## sulvanite Cu3TaTe4, temperature: 600, bands: hse06, carriers: holes, doping: 19
AMSET without the carriers' screening of phonons (r2SCAN's bands fitted to HSE06's, with spin-orbit coupling) results
p-type Seebeck coefficient S (10¹⁹ cm⁻³, 600 K, AMSET): 375 μV/K